formula & space group & functional & result \\
\hline
V₂NbSe₄Te₂ & #187 & PBEsol+DMFT & electronic heat capacity coefficient γ 41.265 mJ/(mol K²) \\
ordered Zr₀.₅Ti₀.₅W₂ & #216 & r2SCAN & energy above hull 65 meV/atom; cohesive energy 7.08 eV/atom; states at Fermi level 0.38 per eV per atom; unenhanced Sommerfeld coefficient 2.67 mJ/(mol K²); density 13.55 g/cm³; formation energy with spin-orbit coupling -0.021 eV/atom \\